Simulation summary

Crystal	Space group	Method	Result
Ca4RhAg3	R-3m	DFT (PBEsol)	unit cell volume (hexagonal axes) 546.1 Å³; number of formula units Z 3
rock-salt FRb	-	PET-MAD (a learned potential that was trained on r2SCAN), at its own relaxed structure and not DFT's	unit cell volume (Z = 4) 177.8 Å³
orthorhombic CrGeTm	No. 62	r2SCAN meta-GGA	unit cell volume 465.8 Å³; number of atoms in the cell 24
B19 TiPd	Pmma	revPBE	unit cell volume 64.12 Å³; number of formula units Z 2
orthorhombic CoGeNiSi	No. 31	DFT (PBE)	unit cell volume (Z = 2) 102.2 Å³
monoclinic Ge7Si	No. 8	r2SCAN meta-GGA	unit cell volume 358.5 Å³; number of atoms in the cell 16
Heusler GeMnRh2	No. 225	DFT (PBE)	unit cell volume (Z = 4) 223.2 Å³
B32 NaTl	-	PET-OMat-S (machine-learned potential)	unit cell volume 448.6 Å³; number of atoms in the cell 16
tetragonal AlGeNa	No. 129	BLYP	unit cell volume 136.2 Å³; number of formula units Z 2; volume per atom 22.70 Å³
KTl3SnS3	Cc	r2SCAN meta-GGA	unit cell volume 934.1 Å³; number of atoms in the cell 32
thorium brannerite (O6ThTi2)	-	r2SCAN+rVV10	unit cell volume 230.0 Å³; number of atoms in the cell 18
D1a Ni4W	-	r2SCAN meta-GGA	unit cell volume 113.6 Å³; number of atoms in the cell 10
CoAuIn	P3m1	DFT (PBEsol)	unit cell volume (Z = 2) 94.72 Å³
LaBiAl2O6	P-3m1	DFT (PBEsol)	unit cell volume (10 atoms) 131.0 Å³; volume per atom 13.10 Å³
BaSrHf2O6	Amm2	DFT (PBEsol)	unit cell volume 279.7 Å³; number of atoms in the cell 20
rhombohedral NiO	No. 166	MACE-MPA-0 (machine-learned potential)	unit cell volume (hexagonal axes, Z = 3) 57.54 Å³; volume per atom 9.590 Å³
monoclinic As4FeMn3	No. 10	r2SCAN meta-GGA	unit cell volume (Z = 1) 133.9 Å³; volume per atom 16.74 Å³
tetragonal O6RuSr2Zr	No. 123	r2SCAN meta-GGA	unit cell volume (Z = 1) 132.6 Å³; volume per atom 13.26 Å³
tetragonal N2NaV	No. 122	r2SCAN meta-GGA	unit cell volume 214.6 Å³; number of atoms in the cell 16; volume per atom 13.41 Å³
tetragonal Bi2SZn4	No. 123	SevenNet-0 (machine-learned potential)	unit cell volume 177.1 Å³; number of formula units Z 1
CuIn26As26I	R3m	HSEsol	unit cell volume (hexagonal axes, 162 atoms) 4481 Å³
monoclinic AgBrH3N	No. 11	DFT (PBEsol)	unit cell volume (Z = 2) 165.4 Å³; volume per atom 13.78 Å³
ZrAuTl	F-43m	SCAN	unit cell volume 270.0 Å³; number of atoms in the cell 12; volume per atom 22.50 Å³
orthorhombic CoCu5Pd3Pt	No. 25	r2SCAN meta-GGA	unit cell volume (Z = 1) 129.8 Å³; volume per atom 12.98 Å³